Computed values

## Cu2In2SiS6 in Cc
r2SCAN results
effective electron mass at 9° to the [10−1] direction: 0.21 mₑ
effective electron mass at 9° to the [101] direction: 0.25 mₑ
effective electron mass in the b direction: 0.26 mₑ

## K3InNp2S6 in C2/m
r²SCAN+rVV10 results
effective electron mass in the b direction: 0.22 mₑ
conduction-band effective mass along a: 0.22 mₑ
electron effective mass perpendicular to the ab plane: 20 mₑ

## PbAs2O4 in P21/c
r2SCAN results
effective electron mass in the b direction: 0.65 mₑ
me* (17° from [100]): 0.85 mₑ
conduction-band effective mass at 17° from the normal to the (001) plane: 2.1 mₑ

## KNaAl2H8 in R-3m
r2SCAN results
electron effective mass in the ab plane: 0.46 mₑ
effective mass of electrons along the crystallographic c axis: 1.2 mₑ

## KTlMnCl4 in P21/m
r²SCAN+U+rVV10 results
effective electron mass at 5° to the [101] direction: 0.80 mₑ
effective electron mass at 16° to the [10−1] direction: 1.3 mₑ
effective electron mass in the b direction: 2.5 mₑ

## Cs2UCl6 in P-3m1
r²SCAN+U results
electron effective mass in the ab plane: 9.6 mₑ

## ScAlCr2S6 in R3
r2SCAN results
electron effective mass in the ab plane: 0.95 mₑ
effective mass of electrons along the crystallographic c axis: 1.2 mₑ

## CsWSbO6 in Ima2
r2SCAN results
effective electron mass in the b direction: 1.7 mₑ
conduction-band effective mass along a: 2.2 mₑ
effective mass of electrons along the crystallographic c axis: 2.6 mₑ

## SiSeS in P21/c
r²SCAN+rVV10 results
conduction-band effective mass at 19° from the normal to the (001) plane: 0.59 mₑ
effective electron mass in the b direction: 0.84 mₑ
me* (19° from [100]): 1.6 mₑ

## K2(HCO3)F·H2O in P21/m
r2SCAN results
conduction-band effective mass at 5° from the normal to the (001) plane: 0.57 mₑ
effective electron mass in the b direction: 0.63 mₑ
me* (5° from [100]): 0.64 mₑ

## Sr2Ag(BO3)2 in C2/m
r2SCAN results
effective electron mass in the b direction: 0.40 mₑ
conduction-band effective mass at 4° from the normal to the (001) plane: 28 mₑ

## double perovskite NaLaMgTeO6
r2SCAN results
effective electron mass in the b direction: 0.48 mₑ
effective electron mass at 7° to the [101] direction: 0.58 mₑ
effective electron mass at 26° to the [10−1] direction: 0.60 mₑ

## K3ZnNi2F9 in P4/mmm
r²SCAN+U results
electron effective mass in the ab plane: 3.0 mₑ

## SrPbZn2O2S2 in P3m1
r2SCAN results
electron effective mass in the ab plane: 0.26 mₑ
effective mass of electrons along the crystallographic c axis: 0.64 mₑ

## Sr2CaF6 in Immm
r2SCAN results
conduction-band effective mass along a: 0.54 mₑ
effective mass of electrons along the crystallographic c axis: 0.54 mₑ
effective electron mass in the b direction: 0.55 mₑ

## SrYb(CN2)Br2 in Cm
r2SCAN results
effective electron mass in the b direction: 0.37 mₑ
me* along [101]: 0.43 mₑ
effective electron mass at 16° to the [10−1] direction: 0.63 mₑ

## KAg2SbBr6 in R3
r²SCAN+rVV10 results
electron effective mass in the ab plane: 0.81 mₑ
effective mass of electrons along the crystallographic c axis: 2.8 mₑ

## Mg3Nb2O8 in Cmce
r2SCAN results
effective mass of electrons along the crystallographic c axis: 2.1 mₑ
effective electron mass in the b direction: 3.6 mₑ
conduction-band effective mass along a: 8.8 mₑ

## CaV4O4(PO4)4 in P-1
r²SCAN+U results
conduction-band effective mass along a: 1.2 mₑ
electron effective mass me* (22° off the b-axis): 16 mₑ

## C15H11IO4 in P-1
r²SCAN+rVV10 results
effective electron mass at 8° to the [1−10] direction: 7.8 mₑ
effective electron mass at 10° to the [11−1] direction: 12 mₑ
effective electron mass at 8° to the [111] direction: 21 mₑ

## Li2YScSe4 in P2/m
r2SCAN results
effective electron mass in the b direction: 0.53 mₑ
effective mass of electrons along the crystallographic c axis: 0.58 mₑ
electron effective mass m* parallel to the reciprocal axis a*: 0.89 mₑ

## Ca3InSb3 in Pnma
r²SCAN+rVV10 results
effective electron mass in the b direction: 0.15 mₑ
conduction-band effective mass along a: 0.34 mₑ
effective mass of electrons along the crystallographic c axis: 0.67 mₑ

## Na2In2S3 in C2/m
r2SCAN results
effective electron mass in the b direction: 0.27 mₑ
electron effective mass at 2° from the normal to the bc plane: 0.28 mₑ
electron effective mass me* at 2° from c: 0.38 mₑ

## YbH2 in Pnma
r2SCAN results
effective electron mass in the b direction: 0.56 mₑ
conduction-band effective mass along a: 0.77 mₑ
effective mass of electrons along the crystallographic c axis: 1.1 mₑ